## Ba2 Np1 S6 Sr1 [P2_1/c, monoclinic]
r2SCAN+rVV10 results
mean Bader basin volume (Ba): 27.6 Å³
mean Bader basin volume (Sr): 18.1 Å³
mean Bader basin volume (Np): 17.0 Å³
mean Bader basin volume (S): 32.2 Å³

## Pd2S [P-421c]
r2SCAN+rVV10 results
density: 8.15 g/cm³
energy above competing phases: 45 meV/atom
cohesive energy: 4.29 eV/atom
states at Fermi level: 0.27 per eV per atom

## Au1 Ge1 La1 Sr1 [F-43m, cubic], (1 1 0) slab, thickness t = 7.9 Å
HSE results
work function: 3.04 eV

## B6 In1 La4 Ni2 [R-3m, rhombohedral]
r²SCAN results
resistivity times mean free path along worst axis: 36.4 ×10⁻¹⁶ Ω m²